Calculated properties

## Pb$_2$Ta$_2$O$_7$ (lead pyrotantalate) (Cmc2$_1$), (010) surface plane
r2SCAN meta-GGA results
surface semilocal electron affinity: 3.44 eV
surface semilocal ionisation energy: 6.77 eV

## Na$_2$AsSe$_2$S (C2/m), (110) surface plane
r²SCAN+rVV10 results
remark: the crystal distorts in a learned potential
surface semilocal electron affinity: 3.62 eV
surface semilocal ionisation energy: 5.22 eV

## Ca$_4$TbO(BO$_3$)$_3$ (TbCOB) (Cm), (010) surface plane
r2SCAN meta-GGA results
remark: from the mean of two faces 0.7 eV apart; a learned potential puts a cut that couldn't be used 0.31 J/m² lower; 4f levels left out
surface semilocal electron affinity: 1.04 eV
surface semilocal ionisation energy: 6.16 eV